Simulation summary

DFT-r2SCAN run on Bi3 O7 Sb1 (Cmcm) finished: electronic contribution to the dielectric constant from r2SCAN = 5.82
DFT-r2SCAN run on Cu1 In1 Se4 Zn2 (I-42m) finished: electronic contribution to the dielectric constant from r2SCAN = 8.03
DFT-r2SCAN run on Al1 N3 Si1 Sr1 (Cc) finished: electronic contribution to the dielectric constant from r2SCAN = 4.56
DFT-r2SCAN run on Li3Ca2PN4 (P21/m) finished: electronic contribution to the dielectric constant from r2SCAN = 4.63
DFT-r2SCAN run on BaPbAl4O8 (P21) finished: electronic contribution to the dielectric constant from r2SCAN = 3.21
DFT-r2SCAN run on Mg2 S4 Se1 Zn3 (I-4m2) finished: electronic contribution to the dielectric constant from r2SCAN = 4.81
DFT-r2SCAN run on B1 K1 O2 (R-3c) finished: electronic contribution to the dielectric constant from r2SCAN = 2.32